DFT results

Compound & Space group & System & Theory & Result \\
\hline
defect chalcopyrite zinc indium telluride & - & Zn diffusion via vacancies, ion charge: 2, path: the easiest that leads in all three directions & r2SCAN+rVV10 on a learned potential's paths & migration barrier in all three directions 1.62 eV \\
triclinic NiCaP2O7 & P-1 & - & HSE & computed least direct gap 5.70 eV \\
barium silver copper fluoride (BaAg$_{2}$CuF$_{8}$) & I-4, no. 82 & - & HSE & computed band gap 0.88 eV \\
intermetallic ScMgIn$_{2}$ & Cmcm, no. 63 & - & r²SCAN & nearest neighbours (Sc–In) 3.08 Å; nearest neighbours (Mg–In) 3.09 Å \\
CaAgSn2 & I4/mmm & - & r²SCAN & unscreened plasma energy of free electrons 4.17 eV; lowest plasmon 12.35 eV; plasmonic quality −ε1/ε2 at 633 nm 1.0; sunlight absorbed by an opaque piece 24 %; daylight through a 10 nm film 20 %; width of hyperbolic range 0.00 eV \\
monoclinic NbBaF7 & P21/m & - & r²SCAN & hole mass (along b) 5.5 m_e; hole mass (at 10° from [10−1]) 11 m_e; hole mass (at 9° from [101]) 15 m_e \\
sodium lithium zirconium sulfide (NaLi$_{3}$Zr$_{2}$S$_{6}$) & C2/m, no. 12 & - & r²SCAN & volume 18.9 Å³/atom \\
Pt5InTe & P4/mmm & - & r²SCAN & states at Fermi level with spin-orbit coupling 0.48 per eV per atom \\